Calculated properties

Compound	Symmetry	Case	Functional	Result
Pa3Rh3Sb4	I-43d	Sb vacancy	r2SCAN with HSE06 band edges	(+2/+1) CTL above the VBM 0.38 eV; (+2/+1) CTL below the CBM 0.53 eV
D019 trititanium aluminide	-	-	G₀W₀@r2SCAN	hot-electron lifetime at 2 eV (G0W0) 3.85 fs; inelastic mean free path of electrons at 2 eV from one-shot GW 0.9 nm; inelastic mean free path of electrons at 5 eV from one-shot GW 0.3 nm; G0W0 quasiparticle lifetime of holes 2 eV below the Fermi level 2.6 fs; hole IMFP at 2 eV (G0W0) 0.6 nm
BiGaTeO6	P312	Si-for-Ga substitution (Si(Ga)), defect formation energy minimized over growth conditions	r2SCAN with HSE06 band edges	defect formation energy of the +1 charge state for EF at the valence band edge -0.84 eV
Mg5SSeTe3	R3m	[0001] axis strained uniaxially by -1.6%	DFT-PBEsol	frequency of the lowest Γ-point optical mode (negative values denote imaginary frequencies) 25.53 cm⁻¹; average electronic part of the relative permittivity 5.286; long-wavelength index of refraction (isotropic average) 2.299; ne − no -0.010